DFT results

PBEsol run on rhombohedral BaCaTe2 (R3m) finished: conventional cell volume (hexagonal axes) = 435.1 Å³, number of formula units Z = 3
r²SCAN run on CoSe (Fm-3m) finished: conventional cell volume (Z = 4) = 118.5 Å³, volume per atom = 14.81 Å³
rev-vdW-DF2 run on ZnSnO3 (R3m) finished: conventional cell volume (hexagonal axes) = 181.4 Å³, number of atoms in the cell = 15
r2SCANh run on SnTa2O6 (C2/c) finished: conventional cell volume = 464.0 Å³, number of atoms in the cell = 36
PBE run on PdRuSi2 (Pmc21) finished: conventional cell volume = 113.9 Å³, number of formula units Z = 2, volume per atom = 14.23 Å³
PET-OMat-S (machine-learned potential) run on Au3AsTe4 (I-42m) finished: conventional cell volume (16 atoms) = 506.1 Å³, volume per atom = 31.63 Å³
r²SCAN run on triclinic Pd2Pt2Cu5 (P-1) finished: conventional cell volume (Z = 1) = 119.1 Å³
r2SCAN+rVV10 run on tetragonal Ba2SrBN3 (P4/mmm) finished: conventional cell volume (7 atoms) = 136.8 Å³
r2SCAN+rVV10 run on cubic Ga4As3N (P-43m) finished: conventional cell volume (8 atoms) = 153.6 Å³
PBEsol run on Cd2PbZnSTe3 (Amm2) finished: conventional cell volume = 465.2 Å³, number of atoms in the cell = 16
LDA run on cubic Li6NO5I (F-43m) finished: conventional cell volume = 542.8 Å³, number of atoms in the cell = 52
MACE-MPA-0 (machine-learned potential) run on antifluorite potassium sulfide finished: conventional cell volume = 419.0 Å³, number of atoms in the cell = 12, volume per atom = 34.92 Å³
SevenNet-0 (machine-learned potential) run on monoclinic NbW2Mo (P2/m) finished: conventional cell volume (Z = 1) = 66.33 Å³
PBE+D3(BJ) run on monoclinic ZrMoS4 (Cm) finished: conventional cell volume = 229.0 Å³, number of atoms in the cell = 12, volume per atom = 19.08 Å³
HISS run on tetragonal zinc sulfide (ZnS) (P42/mnm) finished: conventional cell volume = 164.6 Å³, number of formula units Z = 4
r²SCAN run on cubic titanium (Ti) (Im-3m) finished: conventional cell volume = 34.41 Å³, number of atoms in the cell = 2
PBEsol run on monoclinic KAlSe2 (C2/c) finished: conventional cell volume (16 atoms) = 465.3 Å³
r2SCAN+rVV10 run on hexagonal Te2SO3 (P-6m2) finished: conventional cell volume = 152.9 Å³, number of formula units Z = 1
PET-OMat-S (machine-learned potential) run on rhombohedral BaRh2Cd (R-3m) finished: conventional cell volume (hexagonal axes) = 318.1 Å³, number of atoms in the cell = 12
HISS run on CaSn3Se4 (Pm-3m) finished: conventional cell volume = 214.9 Å³, number of formula units Z = 1
HSE06 run on Sr2SiO4 (P21/m) finished: conventional cell volume = 209.1 Å³, number of formula units Z = 2
r²SCAN run on tetragonal tantalum dioxide (TaO2) (I41/amd) finished: conventional cell volume (Z = 4) = 141.5 Å³
r2SCAN+D3(BJ) run on SeO2 (C2/c) finished: conventional cell volume = 176.7 Å³, number of formula units Z = 4
MACE-MPA-0 (machine-learned potential) run on Ru2Co3Si10 (R-3m) finished: conventional cell volume (hexagonal axes, Z = 3) = 622.1 Å³, volume per atom = 13.82 Å³